DFT results

LiAgIn2S4 (I-4)
functional: r2SCAN+D3(BJ)-ATM
unit cell volume: 374.2 Å³
number of formula units Z: 2
volume per atom: 23.39 Å³

La3Al4Si6 (P-3m1)
functional: r2SCAN
unit cell volume (Z = 1): 282.9 Å³
volume per atom: 21.76 Å³

Na2Nb2Si3O12 (C2/c)
functional: r2SCAN
unit cell volume (76 atoms): 1010 Å³

PSe (C2/m)
functional: r2SCAN+rVV10
unit cell volume: 200.4 Å³
number of atoms in the cell: 8

Th2Sb2AsS (P4mm)
functional: r2SCAN+rVV10
unit cell volume (6 atoms): 154.2 Å³

PmUSn3 (P4/mmm)
functional: r2SCAN
unit cell volume (10 atoms): 294.2 Å³
volume per atom: 29.42 Å³

YbBe2H6 (P-1)
functional: r2SCAN
unit cell volume: 84.60 Å³
number of atoms in the cell: 9
volume per atom: 9.400 Å³

InAlAsSb (P3m1)
functional: PBEsol
unit cell volume: 115.1 Å³
number of atoms in the cell: 4
volume per atom: 28.77 Å³

Th2N2Po (I4/mmm)
functional: r2SCAN
unit cell volume: 228.6 Å³
number of atoms in the cell: 10
volume per atom: 22.86 Å³

V10CuAu (C2/m)
functional: HSE06
unit cell volume: 319.0 Å³
number of formula units Z: 2
volume per atom: 13.29 Å³

C7H6FN3O4S2 (P1)
functional: HSE06+D3
unit cell volume: 254.5 Å³
number of formula units Z: 1

K2CuV2O8 (P21212)
functional: r2SCAN+U
unit cell volume: 404.0 Å³
number of atoms in the cell: 26

cobalt aluminide (P6/mmm)
functional: r2SCAN
unit cell volume: 85.14 Å³
number of formula units Z: 3

ZrNiZn2 (Cmcm)
functional: r2SCAN
unit cell volume: 240.5 Å³
number of formula units Z: 4

InGaAlAs3 (P3m1)
functional: GFN1-xTB (tight binding)
unit cell volume: 143.1 Å³
number of atoms in the cell: 6

GaAl2Sb3 (P3m1)
functional: revPBE+D3(BJ)
unit cell volume (Z = 1): 170.9 Å³